crystal & space group & case & functional & remark & result \\
\hline
AuSbS$_2$ & R$\bar{3}$m, No. 166 & - & r2SCAN+rVV10 & - & electron effective mass 0.28 m_0 \\
AgCdGaTe3 & Cm & at 300 K & r2SCAN+rVV10 & - & a-axis κ$_{ph}$ within one 100 nm crystallite 0.84 W m-1 K-1; intragrain lattice thermal conductivity along b for a grain size of 100 nm 1.4 W m-1 K-1; lattice thermal conductivity along the c axis within a single 100 nm grain 0.88 W m-1 K-1 \\
SnCdCu$_2$Se$_2$S$_2$ & C2, No. 5 & - & r2SCAN + SOC & The undoped crystal's own electrons and holes change the coefficient by 10 μV/K or more up to 10¹⁹ per cm³ at 300 K, up to 10²⁰ at 600 K and up to 10²⁰ at 900 K, and the second set's often at heavier doping and lower temperature too. Those values, of which some even have their sign reversed, hang on the gap, and on giving electrons and holes the same relaxation time. r2SCAN usually makes a gap too narrow. HSE06 gives these bands a gap of 0.83 eV & thermopower S (undoped, T = 300 K) -152 μV K⁻¹; thermopower S (undoped, T = 600 K) -83 μV K⁻¹; thermopower S (undoped, T = 900 K) -62 μV K⁻¹ \\
Sc$_2$O$_3$ & - & Ni$_{i}$ migration, bixbyite, charge state 0 & CCSD(T) embedded in RPA+ & this method missed its lab check & E$_{mig}$ for diffusion in three dimensions 0.91 eV \\
Dy$_2$Ge$_2$O$_7$ & Fd$\bar{3}$m, No. 227 & - & r2SCAN & - & mass per unit volume 7.95 g/cm3; E$_{compound}$ − E$_{competing}$ phases -48 meV/atom \\
PbRbPS$_4$ & P2$_1$2$_1$2$_1$, No. 19 & free carriers (electrons) & r2SCAN + SOC & - & S (600 K, doping 1e+18 cm⁻³) -636 μV K⁻¹; S (600 K, doping 1e+19 cm⁻³) -438 μV K⁻¹; S (600 K, doping 1e+20 cm⁻³) -243 μV K⁻¹; S (600 K, doping 1e+21 cm⁻³) -87 μV K⁻¹ \\
La$_3$BO$_3$N$_2$ & Pnma, No. 62 & substitutional sulfur on the nitrogen site (SN), Wyckoff 4c, x = 0.23, y = 0.25, z = 0.53, in the chemical potential limit that most favors the defect & r2SCAN with HSE06 band edges & further charges may be stable & ΔE$_f$(q = 0) with the Fermi energy at the VBM 2.81 eV \\
Ni$_7$Yb$_2$ & R$\bar{3}$m, No. 166 & - & r2SCAN & - & product of resistivity and electron mean free path along the least favourable axis 16.4 ×10⁻¹⁶ Ω m²; spin polarization of the current 53 % \\
CuY$_3$ & Immm, No. 71 & - & r2SCAN & - & hyperbolic bandwidth 0.00 eV; average imaginary part of the interband relative permittivity (800–2500 nm) 32 \\
HgAs$_2$ & P$\bar{3}$m1, No. 164 & - & HISS+SOC & - & theoretical VBM–CBM gap 0.00 eV \\
Ti2AgCu & P4mm & on the lattice of Hf2AgCu & r2SCAN & - & mean distance to the closest neighbouring atom 2.816 Å; average distance from the Ti site to its 14 nearest neighbors 3.062 Å \\
IrBa & R$\bar{3}$m, No. 166 & - & r2SCAN+rVV10 & - & largest local moment 0.51 Bohr magnetons; saturation magnetisation μ_0M_s 0.14 T; unsigned degree of spin polarisation at E$_F$ 26 %; magnetic energy difference ΔE = E$_{other}$ − E$_{FM}$ (lowest-energy other order) 33 meV per magnetic atom \\
Ir$_2$LaP & Cmcm, No. 63 & - & r2SCAN & - & Ir–P nearest-neighbor distance 2.32 Å; La–Ir nearest-neighbor distance 3.02 Å \\
Ca2CuRuO6 & P21/c & at 600 K & r2SCAN & - & κ$_L$,a 2.4 W m-1 K-1; LTC along the b-axis 2.4 W m-1 K-1; lattice thermal conductivity along the c axis 2.6 W m-1 K-1 \\
Ba4PtPd & C2/m & - & HSE06 & - & V/N 46.8 A^3/atom \\
As$_2$Te$_3$ (001)/MgSe (100) & - & - & r2SCAN+rVV10 with HSE06 band edges & - & valence band offset of As$_2$Te$_3$ with respect to MgSe 0.582 eV; conduction band offset of As$_2$Te$_3$ with respect to MgSe -1.29 eV \\
CaP & P$\bar{6}$2m, No. 189 & - & HSE06 + SOC & - & intrinsic carrier concentration at 600 K 4e+15 cm⁻³; intrinsic carrier concentration at 900 K 2.2e+17 cm⁻³ \\
PaMn2 & P63/mmc & - & r2SCAN & - & hyperbolic bandwidth 0.00 eV; CIE 1976 a,b chroma 5; lightness L* 83; red–green coordinate a* 1; CIE b* 4; lowest plasma energy E$_p$ over electric-field directions 2.29 eV \\
GaBa$_3$Sb$_2$O$_9$ & P$\bar{3}$m1, No. 164 & - & r2SCAN & - & wavelength of the dip in reflectivity 550 nm; reflectivity at the dip wavelength 4 % \\
GaIr$_2$Ni$_4$Si & P$\bar{4}$m2, No. 115 & - & r2SCAN & - & E$_f$ -0.31 eV/atom \\
Nb$_2$SiB$_2$ & Pmmn, No. 59 & (001) surface plane & r2SCAN & - & ΔE$_{ads}$ of undissociated H$_2$O at the r²SCAN level -0.12 eV \\
SrN$_2$O$_6$ & Pa$\bar{3}$, No. 205 & excess electron self-trapped as a small polaron & r2SCAN & - & self-trapping energy 1.58 eV; level depth from the CBM (E$_{CBM}$ − E) 3.68 eV; lattice deformation energy 2.10 eV; hopping energy barrier E$_{hop}$ 0.79 eV \\
RbK2CmV2O8 & P-3m1 & - & r2SCAN & - & Rb 4p PDOS per atom integrated over occupied states 6.0; Rb 4p-band center vs. VBM (occupied states) -9.42 eV; K 3p PDOS per atom integrated over occupied states 6.0; K 3p-band center vs. VBM (occupied states) -12.46 eV; Cm 6d electron count per atom (filled states) 1.2; ε_6d − E$_{VBM}$ (Cm, occupied states) -3.32 eV \\
C11H7ClO3 & P-1 & - & r2SCAN+rVV10 & - & C–H nearest-neighbor distance 1.08 Å; C–O nearest-neighbor distance 1.22 Å; closest C–C contact distance 1.36 Å; C–Cl nearest-neighbor distance 1.74 Å \\
In$_2$Zn$_2$Pt$_4$Ba$_3$ & P$\bar{3}$m1, No. 164 & - & r2SCAN & - & real part of the dielectric constant at a wavelength of 633 nm -4.7; Im(ε) at 633 nm 18 \\
SbNOF₈ & No. 1 & - & r2SCAN & - & bulk modulus B 11 GPa \\
Sc3Ni2IrSn3 & P-62m & - & r2SCAN & - & electronic density of states at the Fermi level N(E$_F$) 0.41 per eV per atom \\
PrCoAl4 & Pmma & - & r2SCAN & - & elastic shear modulus 69.4 GPa; Young's modulus E 168 GPa; Poisson's ratio ν 0.21; mass per unit volume 4.80 g/cm3; hydrostatic bulk modulus 94.8 GPa; A^U 0.28 \\
Mg$_6$S$_2$SeTe$_3$ & P3m1, No. 156 & - & HSE06 & - & theoretical VBM–CBM gap 2.38 eV \\
BiCeLiS$_4$ & Imma, No. 74 & - & r2SCAN+rVV10 & - & V/N 25.8 A^3/atom \\
C$_2$I$_4$O$_2$Pt$_2$ & C2/c, No. 15 & P = 1 GPa & r2SCAN+rVV10+SOC & - & theoretical VBM–CBM gap 1.63 eV \\
CuCs$_5$As$_2$ & R$\bar{3}$m, No. 166 & - & r2SCAN & - & harmonic mean of the directional hole effective masses 0.883 m_0 \\